Calculated properties

r2SCAN predicts that V5W5Si6 [Amm2] has a magnetic moment of 0.00 μB per atom.
r2SCAN predicts that Sc4Ge2N [I4/mmm] has a magnetic moment of 0.10 μB per atom.
r2SCAN gives LaYSiPoO4 [Pbcm, #57] a magnetic moment of 0.00 μB per atom.
r²SCAN+U gives Sn2VF6 [P-3m1, #164] a magnetic moment of 0.00 μB per atom.
r2SCAN predicts that dysprosium indate [R-3, #148] (remark: 4f moments left out) has a magnetic moment of 0.00 μB per atom.
PBEsol+SOC predicts that Fe6CoNi2Pd3 [C2/m, #12] has a magnetic moment of 1.66 μB per atom.
r2SCAN gives PdHf2O6 [R-3m, #166] a magnetic moment of 0.00 μB per atom.
HSE06 predicts that Fe4Pt3Pd [P-1, #2] has a magnetic moment of 1.86 μB per atom.